Calculated properties

KBeB3N4 in Pmc21 was studied in r2SCAN, where its cell volume (Z = 2) equals 243.4 Å³ and its volume per atom equals 13.52 Å³.